Simulation summary

compound  space group  system  theory  remark  result  measured
ordered In0.5Ga0.5O  R-3m  -  HSE06 with spin–orbit coupling  -  undoped Seebeck coefficient (300 K) 145 μV/K; undoped Seebeck coefficient (600 K) 95 μV/K; undoped Seebeck coefficient (900 K) 66 μV/K  -
Mn3Ge  Pm-3m  magnetic moments in a 120° arrangement  DFT-LDA  -  density of states within about 0.2 eV of the Fermi level 0.945 states/eV per atom; mean Fermi velocity 1.931 10⁵ m/s; largest spin moment on one atom 2.192 μB  Mn3Ge (hexagonal, P63/mmc): ordered moment 2 μB (for Mn, neutron diffraction)
CoV3Ge2  P3m1  -  PET-OMat-S (machine-learned potential)  -  elastic constant C44 35.15 GPa; Poisson's ratio (Hill average) 0.384; longitudinal speed of sound in a polycrystal 5.442 km/s; transverse speed of sound in a polycrystal 2.365 km/s; elastic Debye temperature 336.3 K  -
ZrAg9  C2/m  -  r2SCAN meta-GGA  -  field gradient Vzz (Zr) -4.70 ×10²¹ V/m²; field gradient's asymmetry (Zr) 0.83; quadrupole coupling size (Zr) 20.0 MHz; highest NQR line (Zr) 5.44 MHz  -
Rb4Bi2Si2O7(CO3)2  C2  -  HSE06 hybrid DFT  -  theoretical band gap 5.3 eV  -
Sr2MgAu4Sn3  P-4m2  -  r2SCAN meta-GGA  -  mean Bader charge (Sr) 1.44 e; mean Bader charge (Mg) 1.52 e; mean Bader charge (Au) -1.26 e; mean Bader charge (Sn) 0.22 e  -
Au4Zn3Ga  I4/mmm  -  r2SCAN meta-GGA  -  wavelength (dip in reflectance) 470 nm; reflectance (dip in reflectance) 70 %  -
La4In3Sn  Pmm2  -  r2SCAN meta-GGA  -  states at Fermi level with spin-orbit coupling 0.63 per eV per atom  -
NiCuZnGa  P4mm  -  r2SCAN meta-GGA  -  states at the Fermi level per eV per atom of its element (Ni 3d) 0.51; states at the Fermi level per eV per atom of its element (Cu 3d) 0.080; states at the Fermi level per eV per atom of its element (Zn 3d) 0.009; states at the Fermi level per eV per atom of its element (Ga 4s) 0.067; states at the Fermi level per eV per atom of its element (Ga 4p) 0.27  -
α-AuTi3  -  -  MACE-MPA-0 (machine-learned potential)  -  lowest optical phonon at the zone centre (negative if imaginary) 98.82 cm⁻¹  -
MgNb2Co2  P4/mbm  -  r2SCAN meta-GGA  -  energy of formation 0.0 eV/atom  -
C9H13NO3S2  Pmn2_1  -  r2SCAN+rVV10  -  electrons per atom (filled shells, C 2p) 2.9; band centre from the valence band top (filled shells, C 2p) -4.96 eV; electrons per atom (filled shells, H 1s) 0.7; band centre from the valence band top (filled shells, H 1s) -5.57 eV; electrons per atom (filled shells, O 2p) 4.9; band centre from the valence band top (filled shells, O 2p) -2.95 eV  -
Tl2HgHfCl6  R3  -  r2SCAN+rVV10  -  energy of formation -1.5 eV/atom  -
Co2NiAl2  I4mm  double counting: fixed, bands: pbesol, kelvin: 600  PBEsol+DMFT at 600 K with a fixed double counting  -  magnetic ions' share of the states at the poorer edge of the gap by DMFT, taken as 0 if there is no gap or a wide band sets it 0.00 %  -
SnC  P4_2/mnm  under uniaxial strain of -0.5% in the [001] direction  r2SCAN+D3(BJ)-ATM  without LO-TO splitting  top optical phonon 705 cm-1  -
SrZn  P6_3/mmc  -  r2SCAN+rVV10  -  interband ε2 (3 eV) 2.0; interband ε2 (5 eV) 2.9  -
K3PuO4(OH)2·2H2O  P2_1/c  -  r2SCAN meta-GGA  -  electron mass (along b) 13 m_e; electron mass (along c) 15 m_e  -
CrRh4Pt4  I4/mmm  -  r2SCAN meta-GGA  -  electrons per atom (filled shells, Cr 3d) 4.9; band centre from the Fermi level (filled shells, Cr 3d) -2.47 eV; electrons per atom (filled shells, Rh 4d) 8.2; band centre from the Fermi level (filled shells, Rh 4d) -3.00 eV; electrons per atom (filled shells, Pt 5d) 8.9; band centre from the Fermi level (filled shells, Pt 5d) -3.79 eV  -
ZrMoS2Te2  Cm  -  r2SCAN+D3(BJ)  -  lattice constant a 13.21 Å; lattice constant b 3.516 Å; lattice constant c 6.174 Å; density 5.945 g/cm³; mean distance to the nearest neighbour 2.564 Å; β of the conventional cell 99.37 °  -
CuCd2InS4  I-42m  -  r2SCAN meta-GGA  -  static permittivity 10  -
Ni2RhPt8  C2/m  -  r2SCAN with spin–orbit coupling  -  magnetic anisotropy constant 2.03 MJ/m³; magnetic anisotropy energy 0.67 meV per magnetic atom; magnetic anisotropy field 13 T; magnetic hardness parameter 4.10; bound on the energy product 30 kJ/m³; spin magnetisation 0.39 T  -
Ti2Ru3BiSb  R3m  SL with (m, n) = (2, 2)  DFT (PBEsol)  -  energy of formation -0.4 eV/atom  -
La2Pd7Al12  P-6  -  r2SCAN meta-GGA  -  width of hyperbolic range 0.00 eV; mean interband ε2 from 800 to 2500 nm 38  -
VMnGa  I4mm  keeping the VMnAl lattice  MACE-MPA-0 (machine-learned potential)  -  lowest optical phonon at the zone centre (negative if imaginary) 130.5 cm⁻¹  -